Calculated properties

NaBa4CuC2O10 (space group I-42m), at 3 GPa | r2SCAN meta-GGA | change in cell volume -3.512 %
Ga3InP3Sb (space group #160), under biaxial strain of +1% in the (0001) plane | SevenNet-0 (machine-learned potential) | lowest optical phonon frequency at Γ (imaginary shown as negative) 37.28 cm⁻¹
C14H14IN3 (space group #2) | r2SCAN+rVV10 | shortest C–H distance 1.08 Å | shortest C–N distance 1.33 Å | shortest C–C distance 1.37 Å | shortest H–I distance 2.94 Å
indium gallium aluminum nitride (InGaAl4N6) (space group #156) | DFT (PBEsol) | lowest optical phonon frequency at Γ (imaginary shown as negative) 68.98 cm⁻¹ | mean clamped-ion dielectric constant 5.333 | lattice thermal conductivity at 300 K, averaged over x, y and z 91.10 W/(m K) | in-plane (⊥ c) lattice thermal conductivity at 300 K 119.8 W/(m K) | mean κ_lat of the monoisotopic crystal at T = 300 K 93.32 W/(m K) | static refractive index n(0) averaged over directions 2.309
Ta3W2 intermetallic (space group #139) | r2SCAN meta-GGA | elastic modulus c11 352 GPa | elastic modulus c12 182 GPa | elastic modulus c13 190 GPa | elastic modulus c33 345 GPa | elastic modulus c44 56.6 GPa | elastic modulus c66 53.5 GPa
copper indium gallium telluride (Cu2InGaTe4) (space group #121) | r2SCAN+rVV10 | average self-force constant of Cu 69 N/m | average self-force constant of In 114 N/m | average self-force constant of Ga 122 N/m | average self-force constant of Te 128 N/m
barium tin telluride (Ba2SnTe3) (space group #15) | r2SCAN+rVV10 | calculated smallest direct gap including spin–orbit coupling (SOC) 1.89 eV
FeCo2Sn3 intermetallic (space group #65) | r2SCAN meta-GGA | net magnetization 0.0 μB/atom